formula, space group, theory, result
In₂PAs, #8, GFN1-xTB (tight binding), volume of the conventional unit cell 218.0 Å³; number of formula units Z 2
MgCd₂Zn₃O₆, #146, DFT (LDA), "conventional cell volume (hexagonal axes, Z = 3) 462.5 Å³"